With DFT (r2SCAN), we obtain for TbNi4B in P6/mmm a L* (CIELAB colour) of 83, a CIE a* of 0.00, a CIE 1976 b* coordinate of 4 and a chroma (C*ab) of 4. With r²SCAN+rVV10, we obtain for rhombohedral PdCoO2(0001) grown on cubic CoSi2(111) a separation work of 4.93 J m-2, a shortest distance across the interface of 2.21 Å and a contact potential difference V_CPD of -0.749 eV. Calculations on La2ZnPdO6 in P21/c with hybrid DFT (HSE06) yield an n-type Fermi surface complexity factor Nv*K* from HSE06 of 2.3, a HSE06 electron effective mass along the lightest direction of 1.04 m_e, a HSE06 conduction-band effective mass in the heavy-mass direction of 1.26 m_e, a minimum vertical separation between the two lowest conduction bands near the CBM (HSE06) of 0.01 eV, an assured HSE06 conduction-band complexity factor of 1 and an assured electron density-of-states effective mass (HSE06) of 1.08 m_e. With DFT (r2SCAN), we obtain for WMo3Fe8 in R3m a DOS at the Fermi level of 0.99 per eV per atom. Calculations on Ba2PbGeO6 in P21 with DD-PBE0 yield a calculated bandgap energy of 4.23 eV. With r²SCAN+rVV10, we obtain for cubic InAs(110) grown on hexagonal Sc2O2S(0001) a separation work of 0.318 J m-2, a shortest distance across the interface of 2.39 Å and an interface dipole of 0.443 eV. With r²SCAN+rVV10, we obtain for orthorhombic SiAs2 (T = 600 K) a phonon frequency below which 50% of the heat is carried of 64 cm^-1 and a phonon frequency below which 90% of the heat is carried of 126 cm^-1. Calculations on V2Au in C2/m (uniaxially strained by -0.8% along [001]) with PET-OMat-S (machine-learned potential) yield an E_strained − E_unstrained of 0.228 meV/atom and a uniaxial stress (tension positive) of -0.683 GPa.